Crystal  Symmetry  System  Method  Mean nearest neighbour distances (Mo–Se) [Å]  Mean nearest neighbour distances (Nb–Se) [Å]
MoxNb1−xSe2 (x = 0.5)  #160  random alloy  r2SCAN+rVV10  2.54  2.58